Computed values

* ZnTe (space group P6₃mc, No. 186): bond-order (force field) unit-cell volume (8 atoms) 219.2 Å³
* GaAl₂BN₄ (space group P3m1, No. 156): rev-vdW-DF2 volume of the unit cell 112.5 Å³, number of atoms in the cell 8
* Sn2LaTaO6 (space group R-3): SevenNet-0 (machine-learned potential) cell volume V (hexagonal axes, 30 atoms) 476.9 Å³
* Na₂Ti₅Se₈ (space group C2/m, No. 12): r2SCAN volume of the unit cell (Z = 2) 630.6 Å³, volume per atom 21.02 Å³